First-principles data

[DFT-r2SCAN] Cu3PSe2S2(1 0 0) (space group Pmn21, no. 31), S termination above 2 Cu, from the bulk band edges: surface ionization energy = 5.80 eV
[DFT-r2SCAN] Ti2Be3Si (space group Pmna): largest atomic moment = 0.53 μB, magnetisation = 0.00 T, size of the spin polarisation at Fermi level = 0.00 %, lead of parallel spins over the best other order = -11.6 meV per magnetic atom
[DFT-HSE06] ZnO (zinc oxide), N_O–N_O pair: net spin moment (charge +2) = 0 μB, net spin moment (charge -1) = 1 μB, net spin moment (charge -2) = 0 μB
[r²SCAN+rVV10] Cs4AuBr7 (space group C2/m, no. 12): mean Bader charge (Cs) = 0.85 e, mean Bader charge (Au) = 0.35 e, mean Bader charge (Br) = -0.53 e
[DFT-r2SCAN] Y2VO4(PO4) (space group I-4m2), at 600 K: frequency below which heat is carried in 100 nm grains (50%) = 89 cm-1, frequency below which heat is carried in 100 nm grains (90%) = 210 cm-1
[DFT-r2SCAN] ordered Sn0.375Si0.125Ge0.5 (space group Amm2, no. 38): density of states within about 0.2 eV of the Fermi level = 0.047 states/eV per atom
[DFT-r2SCAN] SrTiRh (space group P4/nmm, no. 129): interband ε2 (0.5 eV) = 22, interband ε2 (0.75 eV) = 20, interband ε2 (1 eV) = 21, interband ε2 (1.25 eV) = 24, interband ε2 (1.5 eV) = 20, interband ε2 (2 eV) = 14
[DFT-r2SCAN] CaNbIr2Al (space group I-4m2, no. 119): formation energy = -0.71 eV per atom
[DFT-r2SCAN] PuOsB4 (space group Cmmm, no. 65): nearest neighbours (B–B) = 1.74 Å, nearest neighbours (Os–B) = 2.26 Å, nearest neighbours (Pu–B) = 2.65 Å
[DFT-r2SCAN] X1-holmium monosilicate (remark: 4f levels left out): energy above hull = 11 meV/atom, density = 7.41 g/cm³
[DFT-r2SCAN] cubic Laves phase YIr2: states at the Fermi level per eV per atom of its element (Y 4d) = 0.41, states at the Fermi level per eV per atom of its element (Ir 5d) = 0.51
[DFT-r2SCAN] Ca3In3Ga (space group C2/m): elastic constant (C44) = 36.7 GPa, elastic constant (C55) = 29.3 GPa, elastic constant (C66) = 18.0 GPa, elastic constant (C15) = -3.8 GPa, elastic constant (C25) = 7.5 GPa, elastic constant (C35) = -4.2 GPa
[r²SCAN+rVV10] rhombohedral CaGa2As2(11-20) covered by cubic Au(110) (remark: this method failed a lab check: work of separation): work of separation = 1.66 J/m²
[BEEF-vdW] FeCo2Ge (space group Fm-3m): magnetic moment = 1.36 μB per atom; vs experimental value: saturation moment per atom = 1.43 μB (L2_1)
[DFT-r2SCAN] Ra2AmSnO6 (space group Fm-3m, no. 225): energy above hull = 0.0 meV/atom, cohesive energy = 5.27 eV/atom, density = 9.47 g/cm³, formation energy with spin-orbit coupling = -2.751 eV/atom
[DFT-PBEsol] ordered Al0.25In0.75P (space group P-43m, no. 215), -1% axial strain in the [111] direction (remark: doubtful): mean electronic relative permittivity = 10.26, long-wavelength refractive index (mean over directions) = 3.202